Calculated properties

At the DFT (r2SCAN) level, Co6AlSi (P4/mmm) shows an absorption cross section per unit volume of a small sphere in water from 400 to 700 nm of 18 μm²/μm³ and an absorption cross section per unit volume of a small sphere in water from 700 to 1350 nm of 6.1 μm²/μm³.
According to DFT (r2SCAN), Mg5NiRh4 (P4/mmm) has a total magnetic moment per atom of 0.00 μB per atom.
At the vdW-DF3-opt2 level, ZrTa2Rh9 (P-3m1) (uniaxial [11-20] strain of +2%) shows a density of states within about 0.4 eV of the Fermi energy of 0.718 states/eV per atom.
According to DFT (PBEsol), AgHg2InSe4 (I-42m) has an atomic volume of 28.1 Å3/atom.
At the r2SCAN+U level, Na6MnO4 (P63mc) shows a local magnetic moment on Mn of 3.91 μ_B.
At the r2SCAN+U level, YPuO4 (P4/mmm) shows a theoretical minimum direct energy gap of 0.82 eV and a theoretical electronic band gap Eg with SOC included of 0.65 eV.
At the DFT (r2SCAN) level, a neutral iron-on-nickel antisite in FePtNi2 (P4/mmm) (32-atom simulation cell) shows a mean radial displacement of the defect's first coordination shell (positive outward) of 0.012 angstrom and a maximum change in position of a host atom of 0.020 angstrom.
At the DFT (r2SCAN) level, HfZrN2Se (C2/m) shows a ΔEf of -1.88 eV atom⁻¹.